Simulation summary

DFT-r2SCAN gives Hg3ZnTe4 (mercury zinc telluride) (R3m) a conventional cell volume (hexagonal axes) of 809.5 Å³ and a number of formula units Z of 3.